At the r2SCAN+U+rVV10 level, MoTl₃Cl₅ (Cmcm) shows a cell volume per atom of 28 Å^3/atom. At the WC level, ZnCdSe₂ (P3m1) (+1% biaxial strain in the (0001) plane, other dimensions held) shows a strain energy per atom of 2.051 meV atom⁻¹ and a mean biaxial stress (tension positive) of 1.244 GPa.